Computed values

rhombohedral NiRuMoSi3 [R3m, rhombohedral] was studied in DFT (PBEsol), where its unit cell volume (hexagonal axes) equals 260.9 Å³, its number of formula units Z equals 3 and its volume per atom equals 14.49 Å³.

Within DFT (r2SCAN), tetragonal Ag5MgSr [I-4m2, tetragonal] is found to have a unit cell volume (Z = 2) of 289.5 Å³ and a volume per atom of 20.68 Å³.

Pb2KCuS2F2 [P-4m2] was studied in DFT (PBEsol), where its unit cell volume (8 atoms) equals 155.9 Å³.

cubic Sn2SrCaO6 [Fm-3m, cubic] was studied in MACE-MPA-0 (machine-learned potential), where its unit cell volume equals 546.7 Å³ and its number of formula units Z equals 4.

Within r2SCAN+rVV10, 1T-SiTe2 is found to have a unit cell volume of 83.73 Å³, a number of formula units Z of 1 and a volume per atom of 27.91 Å³.

Within PET-OMAD-S (machine-learned potential), α-BeO is found to have a unit cell volume of 27.51 Å³ and a number of formula units Z of 2.

Within DFT (r2SCAN), rhombohedral ThBaSb2 [R-3m, rhombohedral] is found to have a unit cell volume (hexagonal axes, Z = 3) of 456.9 Å³ and a volume per atom of 38.08 Å³.

Within rev-vdW-DF2, tetradymite (Bi2STe2) is found to have a unit cell volume (hexagonal axes, 15 atoms) of 474.7 Å³ and a volume per atom of 31.65 Å³.

monoclinic C4HClN2S2 [P21/c, monoclinic] was studied in DFT (LDA), where its unit cell volume equals 589.9 Å³ and its number of atoms in the cell equals 40.

tetragonal Ti2SnPbO6 [P4/mmm, tetragonal] was studied in DFT (PBE), where its unit cell volume (Z = 1) equals 124.0 Å³.

SiGeO4 [Cmmm] was studied in SevenNet-0 (machine-learned potential), where its unit cell volume equals 106.4 Å³ and its number of formula units Z equals 2.

Within PET-OMat-S (machine-learned potential), monoclinic MnCdTe2 [Pm, monoclinic] is found to have a unit cell volume (Z = 1) of 136.5 Å³ and a volume per atom of 34.12 Å³.

Hf4ZrVN4 [Cm] was studied in DFT (PBEsol), where its unit cell volume (20 atoms) equals 262.3 Å³.

Within r2SCAN+D4, monoclinic Ta2O9Se2 [C2/m, monoclinic] is found to have a unit cell volume (Z = 2) of 410.5 Å³ and a volume per atom of 15.79 Å³.

trigonal GaIn2N2As [P3m1, trigonal] was studied in DFT (r2SCAN), where its unit cell volume equals 213.0 Å³ and its number of atoms in the cell equals 12.

Within DFT (r2SCAN), trigonal Ti2S3 [P-31c, trigonal] is found to have a unit cell volume of 353.8 Å³, a number of formula units Z of 4 and a volume per atom of 17.69 Å³.

orthorhombic CdPb3S4 [Amm2, orthorhombic] was studied in r2SCAN+rVV10, where its unit cell volume (16 atoms) equals 396.2 Å³.

C15 Rh2Ho was studied in vdW-DF3-opt2, where its unit cell volume (24 atoms) equals 414.2 Å³.

hexagonal Cs3HBr2 [P-6m2, hexagonal] was studied in DFT (LDA), where its unit cell volume (Z = 1) equals 231.0 Å³.

orthorhombic NbTaC2 [Imma, orthorhombic] was studied in DFT (PBEsol), where its unit cell volume (32 atoms) equals 351.0 Å³.

Within r2SCAN+rVV10, tetragonal HfMgK2S4 [I-42m, tetragonal] is found to have a unit cell volume of 392.6 Å³, a number of formula units Z of 2 and a volume per atom of 24.54 Å³.

Within DFT (r2SCAN), CaLa5Ag4 [P4/mmm] is found to have a unit cell volume (Z = 1) of 306.1 Å³.

tetragonal PbCa3Se4 [I4/mmm, tetragonal] was studied in r2SCAN+rVV10, where its unit cell volume equals 1281 Å³, its number of atoms in the cell equals 48 and its volume per atom equals 26.69 Å³.

Within r2SCAN+SOC, orthorhombic InSnAu4 [Cmmm, orthorhombic] is found to have a unit cell volume (12 atoms) of 235.3 Å³.

Within PET-MAD-S 1.6 (machine-learned potential), rhombohedral NbTa4C5 [R-3m, rhombohedral] is found to have a unit cell volume (hexagonal axes) of 334.3 Å³, a number of formula units Z of 3 and a volume per atom of 11.14 Å³.

Within PET-OMAD-S (machine-learned potential), tetragonal PdIr4Nb5 [P4/mmm, tetragonal] is found to have a unit cell volume of 156.2 Å³ and a number of formula units Z of 1.

cubic Cs2Ge2O3 [I213, cubic] was studied in DFT (r2SCAN), where its unit cell volume equals 638.7 Å³ and its number of formula units Z equals 4.

Within DFT (r2SCAN), hexagonal ReYC2 [P63/mmc, hexagonal] is found to have a unit cell volume of 96.40 Å³ and a number of atoms in the cell of 8.

Within rVV10, monoclinic Al2Te5 [C2/m, monoclinic] is found to have a unit cell volume (14 atoms) of 465.6 Å³.

Within DFT (r2SCAN), orthorhombic AlOs3Tc4 [Pmma, orthorhombic] is found to have a unit cell volume of 452.8 Å³ and a number of formula units Z of 4.

tetragonal NiCo3Fe4 [P4/mmm, tetragonal] was studied in DFT (PBEsol), where its unit cell volume (8 atoms) equals 88.87 Å³ and its volume per atom equals 11.11 Å³.

BaZn2Al [R-3m] was studied in DFT (LDA), where its unit cell volume (hexagonal axes) equals 275.6 Å³ and its number of atoms in the cell equals 12.